Simulation summary

formula  symmetry  system  functional  result
CrVF6  R-3  -  r2SCAN+U shifted to the HSE06 gap  direct absorption onset at α = 1 μm⁻¹ 3.74 eV; theoretical onset energy in excess of the band gap Eg 0.04 eV; direct absorption onset at α = 10 μm⁻¹ 4.64 eV; α_direct at λ = 589 nm 0.00 per μm; photovoltaic efficiency limit of a 0.5 μm film from direct optical transitions 0.3 %
BaYCuS₃  Cmcm, #63  300 K  r2SCAN meta-GGA  κL along a 3.6 W m-1 K-1; lattice thermal conductivity along [010] 1.8 W m-1 K-1; phonon thermal conductivity parallel to c 2.3 W m-1 K-1